crystal & symmetry & system & measured & theory & remark & result \\
\hline
Al$_2$InNi$_3$ & P4/mmm & (110) surface plane, 8.3 Å film & - & GAM & - & E$_{vac}$ − E$_F$ 4.47 eV \\
RhNiSr$_3$O$_6$ & R-3c & - & - & r2SCAN+U & - & opposite-spin valence band edge below the VBM 0.26 eV; conduction band edge splitting ΔE$_c$ between spin channels 2.37 eV \\
Cu$_2$La$_2$O$_2$SeS & P4mm & - & - & r2SCAN meta-GGA & signs depend on the cell's orientation & piezoelectric matrix element e$_{15}$ (stress-charge form) 0.14 C/m2; piezoelectric matrix element e$_{31}$ (stress-charge form) 0.13 C/m2; piezoelectric matrix element e$_{33}$ (stress-charge form) 0.14 C/m2 \\
Sn$_2$PdSc$_6$ & P-62m & - & - & r2SCAN meta-GGA & - & real part of the dielectric function at 633 nm 2.5; ε$_2$ at 633 nm 10 \\
RuMnLi$_3$O$_6$ & C2 & - & - & r2SCAN+U & - & energy above the convex hull 35 meV/atom; ρ 4.33 g/cm^3 \\
orthorhombic LiC (112) on a cubic MgO (100) substrate & - & - & - & r2SCAN+rVV10 & - & work of separation 0.499 J/m²; shortest film–substrate distance 2.07 Å; interface dipole Δ 0.639 eV \\
AgGeO(AsO4) & C2/c & - & - & r2SCAN shifted to the HSE06 gap & - & principal index of refraction at λ = 589 nm with vibration direction 17° from c 1.97; b-axis refractive index at 589 nm 1.98; refractive index n at 41° from [100] (λ = 589 nm) 1.99 \\
Ir$_3$YSi$_7$ & R-3c & - & - & r2SCAN meta-GGA & - & mean atomic volume 15.2 Å^3/atom \\
melilite-type ZnSr$_2$Ge$_2$OS$_6$ & - & - & band gap = 3.73 eV (tetragonal) & GW (G₀W₀@r2SCAN) & - & calculated minimum direct band gap 4.37 eV; spectral weight of the quasiparticle peak at the VBM 0.78; renormalisation factor Z at the conduction-band minimum 0.81; calculated fundamental gap including spin–orbit effects 4.33 eV; calculated lowest direct bandgap including spin-orbit interaction 4.35 eV \\
Cs$_2$SeI$_4$ & I4/mmm & +2.4% biaxial strain in the (001) plane & - & GGA-PBEsol & - & lowest optical phonon frequency at Γ (imaginary shown as negative) 15.70 cm-1; average high-frequency dielectric constant 3.833; mean long-wavelength refractive index 1.958 \\
PdNiNb & Cmcm & - & - & r2SCAN meta-GGA & - & reflectance dip wavelength 500 nm; reflectivity at the bottom of the spectral dip 55 % \\
Ga2S3 & Cmc21 & at 300 K & - & r2SCAN+rVV10 & - & a-axis lattice thermal conductivity of a single 100 nm grain 2.7 W m-1 K-1; lattice thermal conductivity κ$_L$ of an individual 100 nm crystallite along the b axis 0.52 W m-1 K-1; intragrain lattice thermal conductivity along c for a grain size of 100 nm 2.8 W m-1 K-1 \\
NiMg$_2$O$_3$ & Immm & - & - & r2SCAN+U & - & ΔE$_f$ -2.45 eV per atom \\
C2/c Ta2O5(100) on F-43m SiC(110) & - & - & - & r2SCAN+rVV10 with HSE06 band edges & - & valence band lineup (Ta$_2$O$_5$ measured from SiC) -1.91 eV; conduction band lineup (Ta$_2$O$_5$ measured from SiC) 0.56 eV \\
NiY$_3$Ge$_3$ & C2/m & - & - & r2SCAN meta-GGA & - & absorption cross section per particle volume (C$_{abs}$/V) for a small sphere immersed in water, 400 to 700 nm 14 μm²/μm³; absorption cross section per particle volume (C$_{abs}$/V) for a small sphere immersed in water, 700 to 1350 nm 7.2 μm²/μm³ \\
Cu$_2$BaKSb$_2$ & Pnnm & (021) surface plane & - & r2SCAN+rVV10 & - & surface energy per unit area 0.75 J/m² \\
Rb3Tl3SnO8 & R-3m & - & - & r2SCAN meta-GGA & - & energy above the convex hull 2 meV/atom; cohesive energy 3.58 eV per atom; ρ 7.11 g/cm^3; heat of formation with spin-orbit effects included -1.263 eV per atom \\
Li6PS5I & Cc & - & - & r2SCAN meta-GGA & - & Bader volume averaged over Li sites 3.8 Å³; Bader volume averaged over P sites 10.1 Å³; Bader volume averaged over S sites 35.0 Å³; Bader volume averaged over I sites 53.6 Å³ \\
amorphous Si$_{36}$N$_{34}$H$_{30}$ (mass density 2.530 g cm⁻³) & - & - & - & r2SCAN+rVV10 & a learned potential made the glass & isochoric specific heat capacity from harmonic phonons at 500 K 1.13 kJ/(kg K); isochoric specific heat capacity from harmonic phonons at 600 K 1.23 kJ/(kg K) \\
Hg$_4$TeSe$_2$S & I-42m & electrons & - & HSE06 + SOC & - & thermopower at 600 K for a doping level of 1e+18 cm⁻³ -73 uV/K; thermopower at 600 K for a doping level of 1e+19 cm⁻³ -80 uV/K \\
PtMo & P-6m2 & on the lattice of MoRu & - & GGA-PBEsol & - & lowest optical phonon frequency at Γ (imaginary shown as negative) 164.2 cm-1; 300 K lattice-scattering resistivity in the basal plane 7.627 uOhm cm; phonon-limited resistivity along the c axis at 300 K 9.841 uOhm cm; electron-phonon coupling constant λ 0.477; conduction-electron mean free path at 300 K 8.983 nm \\
In$_3$Sr & P6$_3$/mmc & - & - & r2SCAN meta-GGA & - & averaged Sr self-IFC 54 N/m; averaged In self-IFC 46 N/m \\
MgI$_2$O$_6$ & P2$_1$ & - & - & r2SCAN shifted to the HSE06 gap & - & direct absorption edge (α = 1 μm⁻¹) 5.13 eV; calculated optical absorption onset relative to E$_g$ 0.14 eV; direct absorption edge (α = 10 μm⁻¹) 5.28 eV; direct optical absorption coefficient α at λ = 589 nm 0.00 per μm; limiting efficiency of a 0.5-micrometre-thick solar cell based on the direct absorption spectrum 0.0 % \\
Ag$_6$ScY$_2$ & C2/m & - & - & r2SCAN meta-GGA & - & R at λ = 450 nm 45 %; R at λ = 550 nm 46 %; R at λ = 633 nm 52 %; R at λ = 650 nm 54 % \\
CuInNpSe3 & Cmcm & - & - & HSE06 hybrid DFT & - & calculated minimum direct band gap 1.07 eV \\
AuAlS2 & C2/c & -0.75% biaxial strain in the (001) plane & - & GGA-PBEsol & - & lowest optical phonon frequency at Γ (imaginary shown as negative) 54.40 cm-1 \\
Ta$_5$Si$_3$N & P6$_3$/mcm & - & - & r2SCAN meta-GGA & - & G 133 GPa; Young's modulus E 337 GPa \\
Au$_5$Sr$_2$Ge$_3$ & Ibam & - & - & r2SCAN meta-GGA & - & density of states at the Fermi level with spin-orbit coupling 0.35 per eV per atom \\
Ti$_3$C$_2$ & C2/m & - & - & r2SCAN meta-GGA & - & ΔE$_f$ -0.90 eV per atom \\
Al$_2$C$_3$N$_6$ & R-3c & $\mathrm{Be_{Al}}$ center & - & r2SCAN with HSE06 band edges & further charges may be stable & number of unpaired electrons in the 0 charge state 1; number of unpaired electrons in the -1 charge state 0.00 \\
Cu$_2$Si & P4/nmm & on the lattice of Ni2Si & - & r2SCAN meta-GGA & - & average nearest-neighbor distance 2.309 Å; d$_{avg}$ (Cu site to first-shell neighbours) 2.430 Å \\
BePtSi & Pnma & - & - & r2SCAN meta-GGA & - & interband imaginary permittivity ε″ at 3 eV 14; interband imaginary permittivity ε″ at 5 eV 9.6 \\